Computed values

LuCoSn [Pnma, orthorhombic]; r2SCAN meta-GGA; unit cell volume 238.1 Å³; number of atoms in the cell 12
fluorite-type ScH2; r2SCAN meta-GGA; unit cell volume (Z = 4) 108.0 Å³
Os3O6Br4 [Pmmm, orthorhombic]; r2SCAN+rVV10; unit cell volume (13 atoms) 237.9 Å³; volume per atom 18.30 Å³
Co4Al3Fe [Im-3m, cubic]; r2SCAN meta-GGA; unit cell volume 180.5 Å³; number of formula units Z 2
Ti3Mn3IrRh2Sn3 [Imm2]; TM (remark: doubtful: the cell isn't fully relaxed); unit cell volume 351.9 Å³; number of formula units Z 2
ThLa [Pm-3m]; r2SCAN meta-GGA; unit cell volume 68.43 Å³; number of atoms in the cell 2
ThOI2 [Cm]; DFT-LDA; unit cell volume (Z = 2) 218.3 Å³
Al4AsPS3 [P-6m2]; DFT (PBEsol); unit cell volume 171.9 Å³; number of formula units Z 1
SnReS4 [C2/m, monoclinic]; rVV10; unit cell volume (Z = 2) 257.0 Å³
K2NiF4-type Sr2VO4; r2SCAN+U; unit cell volume 187.5 Å³; number of atoms in the cell 14
Ge4SnC3 [P3m1, trigonal]; GFN1-xTB (tight binding); unit cell volume (Z = 1) 127.9 Å³; volume per atom 15.99 Å³
alpha-P4S3 [Pnma, orthorhombic]; BEEF-vdW; unit cell volume 1695 Å³; number of atoms in the cell 56